Task: estimate the vdW-DF2 result for Zn2Cd3SSe4 (space group Imm2) (remark: doubtful: the gap is so narrow that the bands may be inverted).
Answer: harmonic average of the effective mass of holes over crystal directions 0.108 m0

Task: estimate the DFT (PBEsol) result for RaSnCl6 (space group R-3).
Answer: harmonic average of the effective mass of holes over crystal directions 1.793 m0